Calculated properties

DFT-r2SCAN predicts that monoclinic FNa3O9Si3Sn (space group C2/m, #12) has a cell volume V (Z = 4) of 894.9 Å³ and a volume per atom of 13.16 Å³.

r2SCAN+rVV10 predicts that tetragonal O6Sn2Zr (space group P4_2/mnm, #136) has a cell volume V (Z = 2) of 221.4 Å³.

r2SCAN+U gives cubic B6Co4O13 (space group I-43m, #217) a volume of the conventional unit cell of 420.0 Å³, a number of atoms in the cell of 46 and a volume per atom of 9.130 Å³.

r2SCAN+rVV10 gives monoclinic AsBaSb2 (space group C2/m, #12) a unit cell volume of 522.1 Å³ and a number of formula units Z of 4.

revPBE predicts that monoclinic Au2La3LiO6 (space group C2/m, #12) has a volume of the unit cell (Z = 2) of 477.4 Å³.

r2SCAN+rVV10 predicts that tetragonal BeCd3Se4 (space group I-42m, #121) has a unit cell volume (16 atoms) of 399.8 Å³.

DFT-PBEsol gives orthorhombic B3CHf2 (space group Imm2, #44) a cell volume V of 113.1 Å³ and a number of atoms in the cell of 12.

SevenNet-0+D3(BJ) (machine-learned potential) predicts that monoclinic GaN6Sc5 (space group C2/m, #12) has a unit cell volume of 261.5 Å³ and a number of atoms in the cell of 24.

DFT-r2SCAN predicts that cubic Mo4ScZr (space group F-43m, #216) has a volume of the unit cell (Z = 4) of 435.4 Å³.

DFT-r2SCAN predicts that SrCaRh4 (space group F-43m) has a volume of the unit cell of 439.0 Å³, a number of formula units Z of 4 and a volume per atom of 18.29 Å³.

optB86b-vdW predicts that orthorhombic PSiY2 (space group Cmcm, #63) has a unit cell volume (16 atoms) of 354.2 Å³.

DFT-PBEsol gives cubic Ag2Br6Ru (space group Fm-3m, #225) (remark: not the ground state) a conventional cell volume (36 atoms) of 918.1 Å³ and a volume per atom of 25.50 Å³.

DFT-r2SCAN gives tetragonal NbPSi (space group I4/mmm, #139) a conventional cell volume of 190.3 Å³, a number of formula units Z of 4 and a volume per atom of 15.86 Å³.

HSEsol predicts that tetragonal Be4Se3Te (space group I-42m, #121) has a unit-cell volume of 287.5 Å³, a number of formula units Z of 2 and a volume per atom of 17.97 Å³.

DFT-r2SCAN gives SnV4O12 (space group C2) a cell volume V (Z = 2) of 501.2 Å³.

DFT-r2SCAN gives tetragonal As5GaIn4 (space group I-4, #82) a unit-cell volume of 545.0 Å³ and a number of formula units Z of 2.